* CaI2 [P-3m1]: revTPSS (remark: it relaxed far from the starting structure) volume of the conventional unit cell 155.5 Å³, number of formula units Z 1, volume per atom 51.82 Å³